DFT results

CaCoRuC2 (calcium cobalt ruthenium carbide) (I-4m2); r2SCAN; imaginary part of the interband dielectric function at 3 eV: 13; imaginary part of the interband dielectric function at 5 eV: 10